Q: What does GGA-PBEsol give for orthorhombic TaNb3Co8 in Imm2, orthorhombic?
A: The average distance d_avg from Nb to the 16 nearest atoms is 2.786 Å.